Simulation summary

## La2HfN2Se2 (space group I4/mmm), holes
r2SCAN with spin–orbit coupling results
remark: The undoped crystal's own electrons and holes change the coefficient by 10 μV/K or more up to 10¹⁸ per cm³ at 900 K, and the second set's often at heavier doping and lower temperature too. Those values hang on the gap, and on giving electrons and holes the same relaxation time. r2SCAN usually makes a gap too narrow. HSE06 gives these bands a gap of 1.59 eV
highest power factor over relaxation time (300 K): 3.6 ×10¹⁰ W/(m K² s)
highest power factor over relaxation time (600 K): 12 ×10¹⁰ W/(m K² s)
highest power factor over relaxation time (900 K): 23 ×10¹⁰ W/(m K² s)

## BHfRh₃ (space group #221), holes
r2SCAN with spin–orbit coupling results
remark: The undoped crystal's own electrons and holes change the coefficient by 10 μV/K or more up to 10²⁰ per cm³ at 300 K, up to 10²¹ at 600 K and up to 10²¹ at 900 K, and the second set's often at heavier doping and lower temperature too. Those values, of which some even have their sign reversed, hang on the gap, and on giving electrons and holes the same relaxation time. r2SCAN usually makes a gap too narrow. HSE06 gives these bands a gap of 0.11 eV
highest power factor over relaxation time (300 K): 39 ×10¹⁰ W/(m K² s)
highest power factor over relaxation time (600 K): 84 ×10¹⁰ W/(m K² s)
highest power factor over relaxation time (900 K): 95 ×10¹⁰ W/(m K² s)

## KH₄C₂PO₆ (space group #4), holes
r2SCAN with spin–orbit coupling results
remark: The holes are so heavy that they may hop rather than move in bands, which the calculation assumes
highest power factor over relaxation time (300 K): 4.2 ×10¹⁰ W/(m K² s)
highest power factor over relaxation time (600 K): 3.5 ×10¹⁰ W/(m K² s)
highest power factor over relaxation time (900 K): 3.0 ×10¹⁰ W/(m K² s)

## MgBeTe2 (space group P-4m2), electrons
HSE06 with spin–orbit coupling results
highest power factor over relaxation time (300 K): 11 ×10¹⁰ W/(m K² s)
highest power factor over relaxation time (600 K): 33 ×10¹⁰ W/(m K² s)
highest power factor over relaxation time (900 K): 72 ×10¹⁰ W/(m K² s)

## Bi₃SbSe₆ (space group #11), holes
HSE06 with spin–orbit coupling results
highest power factor over relaxation time (300 K): 9.3 ×10¹⁰ W/(m K² s)
highest power factor over relaxation time (600 K): 14 ×10¹⁰ W/(m K² s)
highest power factor over relaxation time (900 K): 19 ×10¹⁰ W/(m K² s)

## Cu₂GaInS₄ (space group #121), electron carriers
HSE06 with spin–orbit coupling results
highest power factor over relaxation time (300 K): 1.7 ×10¹⁰ W/(m K² s)
highest power factor over relaxation time (600 K): 4.5 ×10¹⁰ W/(m K² s)
highest power factor over relaxation time (900 K): 11 ×10¹⁰ W/(m K² s)

## AlGaSrTe₄ (space group #125), electron carriers
r2SCAN with spin–orbit coupling results
highest power factor over relaxation time (300 K): 2.8 ×10¹⁰ W/(m K² s)
highest power factor over relaxation time (600 K): 11 ×10¹⁰ W/(m K² s)
highest power factor over relaxation time (900 K): 21 ×10¹⁰ W/(m K² s)

## Ca₂Ga₂GeO₇ (space group #4), electron carriers
HSE06 with spin–orbit coupling results
highest power factor over relaxation time (300 K): 2.6 ×10¹⁰ W/(m K² s)
highest power factor over relaxation time (600 K): 7.3 ×10¹⁰ W/(m K² s)
highest power factor over relaxation time (900 K): 13 ×10¹⁰ W/(m K² s)